Calculated properties

Sn$_2$GeTe$_3$ [P-3m1]; PET-OMAD-S (machine-learned potential); cell volume 174.5 Å³; number of formula units Z 1
YPd2Zn3 [P6/mmm]; DFT (r2SCAN); cell volume V (6 atoms) 101.6 Å³; volume per atom 16.93 Å³
PdPt$_3$Ge$_2$Si$_2$ [Pm]; DFT-PBE; volume of the conventional unit cell 128.6 Å³; number of formula units Z 1
intermetallic Ta$_2$CrIr [P4/mmm]; MACE-MPA-0 (machine-learned potential); unit cell volume (Z = 1) 61.73 Å³
elemental chlorine (Cl) [Pbca]; rVV10; unit cell volume 419.8 Å³; number of atoms in the cell 16
CuScHfTiO$_6$ [R3]; DFT (r2SCAN); volume of the unit cell (hexagonal axes) 342.9 Å³; number of atoms in the cell 30
ZrNbSiN [R3m]; DFT-PBE; unit cell volume (hexagonal axes, Z = 3) 179.4 Å³
intermetallic NbAu$_2$Ga [Cmmm]; r2SCAN+SOC; cell volume V (Z = 2) 135.9 Å³